- AsIn2N (R3m, no. 160): SevenNet-0 (machine-learned potential) cell volume V (hexagonal axes, 12 atoms) 266.2 Å³
- Ge2PbSnTe6 (P312, no. 149): LDA cell volume V (10 atoms) 303.9 Å³
- GaGeMg2 (Amm2, no. 38): PET-MAD-S 1.6 (machine-learned potential) cell volume V 156.7 Å³, number of atoms in the cell 8, volume per atom 19.59 Å³
- AlNi4U (Cmmm, no. 65): r2SCAN cell volume V 165.5 Å³, number of atoms in the cell 12
- CeOSe (F-43m, no. 216): SevenNet-0 (machine-learned potential) cell volume V (Z = 4) 247.2 Å³
- GaCrMo2O8 (Immm): r2SCAN+U cell volume V (24 atoms) 253.7 Å³
- MgS (P42/mnm): r2SCAN cell volume V (Z = 4) 189.1 Å³
- C7H7Cl2NO2S (P-1, no. 2): r2SCAN+rVV10 cell volume V 443.2 Å³, number of atoms in the cell 40
- AgInSiSe4 (I-4): PBEsol cell volume V (14 atoms) 347.9 Å³
- Al16Li16S2Se37Zn8 (P1, no. 1): r2SCAN cell volume V (Z = 1) 1819 Å³
- La2NiSb4Zn (P-4m2, no. 115): PBEsol cell volume V 192.4 Å³, number of formula units Z 1
- Ge4SSe2Te (I-42m, no. 121): PBEsol cell volume V (16 atoms) 418.8 Å³, volume per atom 26.18 Å³